compound & symmetry & method & result \\
\hline
Rb2SCl4Br2 & I4/mmm & PET-OMat-S (machine-learned potential) & conventional cell volume (18 atoms) 561.1 Å³ \\
Pd$_{2}$Ti & No. 139 & PET-MAD-S 1.6 (machine-learned potential) & conventional cell volume 91.47 Å³; number of formula units Z 2 \\
BiSbSe$_{2}$Te & No. 166 & SevenNet-l3i5+D3(BJ) (machine-learned potential) & conventional cell volume (hexagonal axes) 868.3 Å³; number of atoms in the cell 30 \\
AlInP$_{2}$ & No. 26 & HSEsol & conventional cell volume 179.8 Å³; number of formula units Z 2; volume per atom 22.47 Å³ \\
CuTa$_{2}$ & No. 140 & MS-PBEl & conventional cell volume (Z = 4) 188.0 Å³ \\
NbTaC$_{2}$ & No. 123 & r2SCAN+SOC & conventional cell volume 44.67 Å³; number of formula units Z 1 \\
Cd2GeSiBi4 & I-4 & SOGGA & conventional cell volume 530.9 Å³; number of atoms in the cell 16 \\
Pb$_{2}$SrTeO$_{6}$ & No. 225 & r2SCANh & conventional cell volume (Z = 4) 608.4 Å³; volume per atom 15.21 Å³ \\
Nb5Si3 & I4/mcm & MACE-MPA-0 (machine-learned potential) & conventional cell volume 516.0 Å³; number of atoms in the cell 32; volume per atom 16.12 Å³ \\
Al$_{3}$Ba$_{10}$Ge$_{7}$ & No. 193 & DFT-r2SCAN & conventional cell volume (40 atoms) 1380 Å³ \\
ZrHf$_{2}$S$_{6}$ & No. 148 & CHGNet 0.3.0+D3(BJ) (machine-learned potential) & conventional cell volume (hexagonal axes, 27 atoms) 598.2 Å³ \\
tungsten disulfide (WS$_{2}$) & No. 166 & rev-vdW-DF2 & conventional cell volume (hexagonal axes, Z = 3) 159.6 Å³; volume per atom 17.73 Å³ \\
Rh$_{2}$Zr & No. 62 & MACE-MPA-0 (machine-learned potential) & conventional cell volume (12 atoms) 195.9 Å³ \\
rubidium (Rb) & No. 141 & DFT-r2SCAN & conventional cell volume 390.0 Å³; number of atoms in the cell 4 \\
ZrTi2SnSe8 & P2 & rev-vdW-DF2 & conventional cell volume 285.4 Å³; number of atoms in the cell 12; volume per atom 23.79 Å³ \\
Al$_{6}$Ru$_{3}$Ti$_{2}$Hf & No. 44 & DFT-r2SCAN & conventional cell volume (Z = 2) 354.3 Å³; volume per atom 14.76 Å³ \\
Si$_{5}$GeSb$_{8}$ & No. 6 & MACE-MPA-0 (machine-learned potential) & conventional cell volume 454.8 Å³; number of atoms in the cell 14 \\
ZrBr4 & P2/c & PBE+D3(BJ) & conventional cell volume 322.0 Å³; number of atoms in the cell 10 \\
Al$_{5}$Ga$_{4}$Zn$_{2}$ & No. 2 & DFT-r2SCAN & conventional cell volume (Z = 1) 184.1 Å³; volume per atom 16.74 Å³ \\
Au$_{2}$Ag$_{4}$PdMg & No. 69 & EAM (force field) & conventional cell volume 546.2 Å³; number of atoms in the cell 32 \\
hexagonal lithium iodate & - & PET-OMAD-S+D3(BJ) (machine-learned potential) & conventional cell volume (Z = 2) 120.3 Å³; volume per atom 12.03 Å³ \\
GaCoMn & No. 164 & DFT-r2SCAN & conventional cell volume (6 atoms) 76.38 Å³ \\
NpNa$_{2}$KF$_{6}$ & No. 146 & DFT-r2SCAN & conventional cell volume (hexagonal axes, 30 atoms) 481.8 Å³ \\
cesium lead chloride (CsPbCl$_{3}$) & No. 140 & PET-OMat-S (machine-learned potential) & conventional cell volume (20 atoms) 734.3 Å³; volume per atom 36.71 Å³ \\